Simulation summary

[GGA-PBEsol] chalcopyrite silver indium telluride (remark: doubtful: the gap is so narrow that the bands may be crossed or inverted): calculated band gap Eg = 0.08 eV; vs expt.: band gap = 0.99 eV (300 K, indirect, absorption)
[r2SCAN meta-GGA] Ag2PbGeS4 (Ama2): calculated band gap Eg = 1.72 eV; vs expt.: band gap = 1.68 eV (orthorhombic)
[HSE06 hybrid DFT] Sr2CoO3 (C2/m): calculated band gap Eg = 2.85 eV
[r²SCAN+D4] (C4N2Cl4)(Cl2)2 (P-1): calculated band gap Eg = 2.86 eV
[PBE0] Ga3AlP4 (P-4m2): calculated band gap Eg = 2.96 eV
[vdW-DF-cx] SnTaS2 (R-3m): calculated band gap Eg = 0.00 eV; vs expt.: SnTaS2 (P63/mmc): band gap = 0 eV (a metal, no gap)
[WC] CdGa2GeN4 (I-4): calculated band gap Eg = 0.84 eV
[DFT-LDA] hafnium tungsten oxide HfWO4 (Pc), +0.5% (001) biaxial strain: calculated band gap Eg = 0.00 eV
[r2SCAN meta-GGA] intermetallic Hf4Os5Sn (R-3m), non-spin-polarized: calculated band gap Eg = 0.00 eV
[PBEsol+D3(BJ)] vacancy-ordered double perovskite cesium hexachloroplumbate(IV): calculated band gap Eg = 1.15 eV
[B3LYP] indium aluminum nitride InAlN2 (P3m1): calculated band gap Eg = 2.06 eV; vs expt.: Al0.5In0.5N (alloy, wurtzite, P63mc): optical gap = 2.56 eV (film, sputtered on sapphire, degenerate n-type 10^20-10^21 cm-3, Burstein-Moss shifted)
[r2SCAN meta-GGA] intermetallic Na3TbTl4 (I-4m2) (remark: 4f levels left out): calculated band gap Eg = 0.00 eV
[SCAN] gallium phosphide: calculated band gap Eg = 1.81 eV; vs expt.: band gap = 2.26 eV (approximate)
[HSE06 hybrid DFT] cesium germanium iodide (R3m): calculated band gap Eg = 1.02 eV; vs expt.: band gap = 1.63 eV
[PBE+D3(BJ)] TaNbS3Se (P3m1), +1.6% biaxial strain in the (0001) plane, other dimensions held: calculated band gap Eg = 0.00 eV
[HSE06 hybrid DFT] cesium thorate (P63/mcm): calculated band gap Eg = 3.73 eV